First-principles data

r2SCAN gives TaMo (Cmmm) a quadrupole coupling size (Mo) of 0.881 MHz and a highest NQR line (Mo) of 0.258 MHz. r2SCAN predicts that La2 Sn1 Zn2 (Cmmm) has a quadrupole coupling size (Zn) of 11.1 MHz, a highest NQR line (Zn) of 3.02 MHz, a field gradient Vzz (Sn) of 5.73 ×10²¹ V/m² and a field gradient's asymmetry (Sn) of 0.10. r2SCAN+U predicts that Cr1 Nb1 O6 Sc1 (P3̄1c) has a quadrupole coupling size (Cr) of 32.3 MHz, a highest NQR line (Cr) of 16.2 MHz, a field gradient Vzz (Nb) of 5.71 ×10²¹ V/m², a field gradient's asymmetry (Nb) of 0.00, a quadrupole coupling size (Nb) of 44.2 MHz and a highest NQR line (Nb) of 7.37 MHz. r2SCAN gives Be1 Hg1 S2 (I4̄2d) a quadrupole coupling size (S) of 5.03 MHz and a highest NQR line (S) of 2.53 MHz.